DFT results

- Ag₄CaP₂ (silver calcium phosphide) (R3̄m): DFT-HSE06 cell volume (hexagonal axes) 398.6 Å³, number of atoms in the cell 21
- TiVO4 (Imm2): DFT-PBE volume of the conventional unit cell (Z = 2) 136.9 Å³
- intermetallic TiAgNiAl (F4̄3m): BEEF-vdW unit-cell volume (Z = 4) 239.3 Å³
- Mo3Pt (Pm-3m): DFT-PBE unit-cell volume 62.96 Å³, number of atoms in the cell 4, volume per atom 15.74 Å³
- Sb (I-43m): r²SCAN+rVV10 volume of the unit cell (8 atoms) 328.2 Å³
- Sc₃AlO (scandium aluminum oxide) (Pm3̄m): DFT-PBE volume of the conventional unit cell (5 atoms) 84.50 Å³
- ZrRhSi (zirconium rhodium silicide) (P6̄2m): DFT-PBEsol volume of the conventional unit cell 140.8 Å³, number of atoms in the cell 9, volume per atom 15.65 Å³
- BiMnO₃ (bismuth manganite) (R3m): r²SCAN+U+rVV10 cell volume V (hexagonal axes, Z = 3) 188.8 Å³, volume per atom 12.59 Å³
- intermetallic PtRh (R3̄m): r²SCAN+SOC unit cell volume (hexagonal axes, 6 atoms) 87.11 Å³
- intermetallic Sc₂Mn₃Sn (C2/m): DFT-PBEsol unit-cell volume (Z = 2) 183.9 Å³
- TiNiGe (titanium nickel germanide) (Pnma): PET-OMat-S+D3(BJ) (machine-learned potential) volume of the conventional unit cell (Z = 4) 161.5 Å³
- KLa₂NiO₅ (potassium lanthanum nickel oxide) (P2₁/c): r²SCAN+U unit cell volume (18 atoms) 269.1 Å³
- intermetallic TaNbWMo (P4₂22): DFT-PBEsol volume of the conventional unit cell 262.5 Å³, number of formula units Z 4, volume per atom 16.41 Å³
- TeS2 (C2): r²SCAN+rVV10 conventional cell volume 161.8 Å³, number of formula units Z 2
- CdZnSn2O6 (R3): DFT (LDA) cell volume (hexagonal axes) 357.2 Å³, number of atoms in the cell 30
- BaPtGe (barium platinum germanide) (P2₁3): DFT-r2SCAN volume of the conventional unit cell 313.2 Å³, number of atoms in the cell 12